Calculated properties

Task: estimate the r²SCAN result for a dilute Cu solute in Ti6Si2B [P-62m] (remark: it replaces Si; with a chemical potential of -2.23 eV for the replaced atom).
Answer: heat of solution from its element 0.46 eV

Task: estimate the r2SCAN+rVV10 result for Pd(111) on La2SiO5(100) (X1 oxyorthosilicate structure) (remark: this method failed a lab check: a work of adhesion's change between two substrates).
Answer: work of separation 1.14 J/m², work of adhesion (at most twice the metal's surface energy) 1.14 J/m² and contact angle 114 degrees

Q: What does r²SCAN give for Ca2BN2Cl [Pnma] (300 K)?
A: The lattice thermal conductivity (a) is 3.0 W/(m K), the lattice thermal conductivity (b) is 6.0 W/(m K) and the lattice thermal conductivity (c) is 2.9 W/(m K).

Task: estimate the r²SCAN result for NaBa2WO4N [P4mm].
Answer: formation energy -2.32 eV/atom

Q: What does r²SCAN give for Sr2Zn3O5 [Immm]?
A: The bulk over shear modulus is 2.13, the longitudinal sound speed is 5.88 km/s, the transverse sound speed is 3.16 km/s, the mean sound speed is 3.53 km/s, the Debye temperature is 448 K and the minimum lattice thermal conductivity is 1.2 W/(m K).

Q: What does LAK give for CdHfN2 [I-42d]?
A: The electron effective mass is 0.48 m_e.

Task: estimate the HSE12s result for Rb4H4TeSSe2 [Cm].
Answer: lowest optical phonon at the zone centre (negative if imaginary) 29.06 cm⁻¹

Q: What does r²SCAN give for Ba2Au4ZnSn3 [P-4m2]?
A: The reflectance (450 nm) is 51 %, the reflectance (550 nm) is 59 %, the reflectance (633 nm) is 58 % and the reflectance (650 nm) is 58 %.

Task: estimate the r²SCAN result for Al8Ge [I4/mmm].
Answer: mean Bader charge (Al) 0.15 e and mean Bader charge (Ge) -1.23 e

Q: What does r2SCANh give for MgGaTlSe2Te2 [C2] (shear strain of +3% between the [001] and [010] directions)?
A: The theoretical smallest direct gap is 1.351 eV.

Task: estimate the r²SCAN result for SrAl2Cl8 [I41/acd].
Answer: r2SCAN gap without the coupling 6.41 eV

Q: What does r2SCAN+rVV10 give for P2TeSe6 [R3]?
A: The electron mass (in the ab plane) is 1.7 m_e and the electron mass (along c) is 2.1 m_e.

Task: estimate the r²SCAN result for MgW2Rh9 [P4/mmm].
Answer: plasma frequency 4.94 eV, rms Fermi velocity 4.57 ×10⁵ m/s, resistivity times mean free path 9.77 ×10⁻¹⁶ Ω m², lowest plasma frequency 4.02 eV, highest plasma frequency 5.34 eV and resistivity times mean free path along best axis 8.31 ×10⁻¹⁶ Ω m²

Task: estimate the r²SCAN result for CuSnAs [P3m1].
Answer: interband ε2 (0.5 eV) 15, interband ε2 (0.75 eV) 9.0, interband ε2 (1 eV) 4.6, interband ε2 (1.25 eV) 11, interband ε2 (1.5 eV) 39 and interband ε2 (2 eV) 36

Q: What does r²SCAN give for SrPt4As6 [C2/c]?
A: The elastic constant (C44) is 42.7 GPa, the elastic constant (C55) is 46.6 GPa, the elastic constant (C66) is 90.7 GPa, the elastic constant (C15) is 2.4 GPa, the elastic constant (C25) is -1.7 GPa and the elastic constant (C35) is -7.1 GPa.

Task: estimate the r²SCAN result for Zr6RhIn2 [P-62m] (remark: metallic, and in good metals electrons carry most of the heat).
Answer: bulk over shear modulus 2.18, longitudinal sound speed 4.86 km/s, transverse sound speed 2.59 km/s, mean sound speed 2.90 km/s, Debye temperature 308 K and minimum lattice thermal conductivity 0.71 W/(m K)